Mo<sub>8</sub>Cu (#139) by SG4 => unit cell volume (18 atoms) 270.7 Å³
Al<sub>3</sub>NiAg (#160) by EAM (force field) => unit cell volume (hexagonal axes) 235.9 Å³, number of formula units Z 3
BiNbSc (#139) by optPBE-vdW => unit cell volume (Z = 4) 271.8 Å³, volume per atom 22.65 Å³
Sn<sub>2</sub>Rb<sub>4</sub>Te<sub>7</sub> (#15) by r2SCAN+rVV10 => unit cell volume 2193 Å³, number of atoms in the cell 52
W<sub>4</sub>Ti (#69) by PBE => unit cell volume (Z = 4) 325.0 Å³
MgIrRuFeC (Pmmm) by r2SCAN+rVV10 (remark: not the ground state) => unit cell volume 63.63 Å³, number of atoms in the cell 5, volume per atom 12.73 Å³
Al<sub>2</sub>SiO<sub>5</sub> (#59) by r²SCAN => unit cell volume (16 atoms) 147.8 Å³
BaTaNO2 (Imma) by MACE-MPA-0 (machine-learned potential) => unit cell volume (Z = 4) 285.4 Å³
Ni<sub>8</sub>MoCr (#83) by PBEsol => unit cell volume (Z = 1) 108.3 Å³
Rh<sub>2</sub>HfSc (#225) by SevenNet-l3i5 (machine-learned potential) => unit cell volume 276.2 Å³, number of formula units Z 4
Zn<sub>2</sub>Au<sub>3</sub>Sr<sub>3</sub> (#63) by r²SCAN => unit cell volume (Z = 4) 809.9 Å³, volume per atom 25.31 Å³
Zn<sub>2</sub>Eu<sub>2</sub>Sb<sub>2</sub>O (#115) by PBE => unit cell volume 162.3 Å³, number of formula units Z 1
SnSi7 (Pmm2) by PBEsol => unit cell volume (8 atoms) 172.5 Å³, volume per atom 21.57 Å³
ordered HfTe<sub>1.5</sub>Se<sub>0.5</sub> (#6) by r2SCAN+D3(BJ) => unit cell volume (18 atoms) 536.4 Å³, volume per atom 29.80 Å³
Cu<sub>3</sub>AsS<sub>4</sub> (#31) by PBEsol => unit cell volume (Z = 2) 283.2 Å³, volume per atom 17.70 Å³
calcium fluorotitanate (#166) by HSE06 => unit cell volume (hexagonal axes) 295.1 Å³, number of formula units Z 3
CoNdSi<sub>3</sub> (#107) by PBEsol+U => unit cell volume (10 atoms) 158.3 Å³
Ca2Pd2Ge (Fdd2) by r²SCAN => unit cell volume (Z = 8) 855.2 Å³
Cu<sub>2</sub>AgIr (#119) by PBEsol => unit cell volume (Z = 2) 107.5 Å³
akimotoite (MgSiO3) (R-3) by HSE06 => unit cell volume (hexagonal axes) 261.8 Å³, number of formula units Z 6
Fe<sub>5</sub>P<sub>4</sub>O<sub>16</sub> (#2) by r2SCAN+U => unit cell volume 291.5 Å³, number of atoms in the cell 25
Ag2InAlTe4 (I-4) by r2SCAN+rVV10 => unit cell volume (16 atoms) 509.0 Å³, volume per atom 31.81 Å³
MgGeN2 (I-42d) by r2SCAN+rVV10 => unit cell volume 186.6 Å³, number of formula units Z 4, volume per atom 11.66 Å³
Ge<sub>2</sub>Ga<sub>2</sub>Te<sub>5</sub> (#164) by PBEsol => unit cell volume (9 atoms) 233.8 Å³
AlPO4 (I-4) by r²SCAN => unit cell volume (12 atoms) 185.0 Å³, volume per atom 15.42 Å³
AgInSnS4 (Imma) by r2SCAN+rVV10 => unit cell volume (Z = 4) 625.2 Å³
Zr<sub>2</sub>NS (#123) by optB88-vdW => unit cell volume (4 atoms) 60.80 Å³
WZn<sub>4</sub>O<sub>7</sub> (#216) by SevenNet-l3i5 (machine-learned potential) => unit cell volume 656.5 Å³, number of atoms in the cell 48, volume per atom 13.68 Å³
MoNb<sub>2</sub>B (#63) by r²SCAN => unit cell volume (Z = 4) 225.4 Å³
TaSiC<sub>2</sub> (#156) by PBE => unit cell volume 99.86 Å³, number of atoms in the cell 8, volume per atom 12.48 Å³
Zr3Bi2Sn (Cmcm) by HSE06 => unit cell volume 591.0 Å³, number of formula units Z 4
ZnSnAs2 (P-4m2) by SevenNet-l3i5 (machine-learned potential) => unit cell volume (Z = 1) 105.8 Å³